Computed values

[r²SCAN] tetragonal Be2CaN2 (space group I4/mcm): density = 2.73 g/cm³, energy above competing phases = -92 meV/atom, cohesive energy = 5.13 eV/atom
[r²SCAN] HgMn7O12 (space group Im-3): density = 6.44 g/cm³, cohesive energy = 4.73 eV/atom, states at Fermi level = 0.131 per eV per atom
[r²SCAN+rVV10] monoclinic Be4OF6 (space group C2): density = 2.65 g/cm³, energy above competing phases = 30 meV/atom, cohesive energy = 5.56 eV/atom
[r²SCAN] tetragonal Ni2Lu3B2C3 (space group I4/mmm): density = 9.61 g/cm³, energy above competing phases = 51 meV/atom, cohesive energy = 6.33 eV/atom, states at Fermi level = 0.22 per eV per atom
[r²SCAN] Pb2LuSbO6 (space group R-3): density = 9.54 g/cm³, cohesive energy = 5.01 eV/atom
[r²SCAN] RbK(IO3)2 (space group R3): density = 4.30 g/cm³, energy above competing phases = 3 meV/atom, cohesive energy = 3.11 eV/atom
[r²SCAN] orthorhombic Ga3Mg2Lu3Ca (space group Amm2): density = 6.68 g/cm³, energy above competing phases = 74 meV/atom, cohesive energy = 3.43 eV/atom, states at Fermi level = 0.23 per eV per atom
[r²SCAN] orthorhombic ScB2N3 (space group Cmc21): density = 3.45 g/cm³, cohesive energy = 6.45 eV/atom